Task: estimate the r2SCAN result for Ba5PuN4H2 (Amm2).
Answer: electron band mass 2.40 m0

Q: What does r2SCAN give for tetragonal intermetallic Ca3LaPd4 (P4/mmm)?
A: The average volume per atom is 22.4 Å³ per atom.

Q: What does rigid-ion Morse (force field) give for CaZn3O4 (P-43m)?
A: The lowest ω_opt(Γ) (< 0 if imaginary) is 154.2 cm^-1.

Task: estimate the PET-OMat-S (machine-learned potential) result for a hexagonal intermetallic LuAuIn(10-10) slab (P-62m) (6.7 Å film).
Answer: surface energy γ 1.09 J/m^2

Q: What does r2SCAN give for trigonal GaIr2O6 (gallium iridium oxide) (P321)?
A: The N(E_F) is 0.47 per eV per atom.

Task: estimate the r2SCAN+D3(BJ)-ATM result for neutral phosphorus on the indium site (site 1 of 5) in trigonal In5AlP5Sb (P3m1) (48-atom cell, from the pure elements).
Answer: formation enthalpy 2.56 eV

Q: What does r2SCAN give for BaRhAs2 (Fmm2)?
A: The average interband ε₂ between 800 and 2500 nm is 18.

Task: estimate the r2SCAN result for orthorhombic intermetallic Sc11Ir4Sn9 (Cmmm).
Answer: average volume per atom 20.8 Å³ per atom

Q: What does r2SCAN+rVV10 give for an orthorhombic CsPbPS4(010) slab (Pnma)?
A: The surface energy γ is 0.28 J/m^2.

Q: What does r2SCAN give for rhombohedral intermetallic Sr3Ni2Al7 (R-3m)?
A: The reflectance at a wavelength of 450 nm is 50 %, the reflectance at a wavelength of 550 nm is 50 %, the reflectance at a wavelength of 633 nm is 53 % and the reflectance at a wavelength of 650 nm is 53 %.

Task: estimate the r2SCAN+rVV10 with HSE06 band edges result for tellurium on the zinc site in monoclinic ordered Cd0.5Zn0.5Te (Cm) (site 2a at 0.49 0 0.49).
Answer: (+1/+2) double donor level above the valence band 0.10 eV, (+1/+2) double donor level below the conduction band 1.73 eV, (0/+1) donor level above the valence band 0.42 eV, (0/+1) donor level below the conduction band 1.41 eV, (-1/0) acceptor level above the valence band 1.14 eV and (-1/0) acceptor level below the conduction band 0.70 eV

Q: What does HSE06 with spin–orbit coupling give for rhombohedral Bi2Ge3Te6 (R3m)?
A: The thermopower S (undoped, T = 300 K) is -11 μV K⁻¹ and the thermopower S (undoped, T = 600 K) is -20 μV K⁻¹.